## C3H3N5O4 (P21/c)
r²SCAN+rVV10 results
cell volume V (60 atoms): 607.2 Å³
volume per atom: 10.12 Å³

## YCrNbO6 (P4/nmm)
r²SCAN+U results
unit cell volume: 217.4 Å³
number of atoms in the cell: 18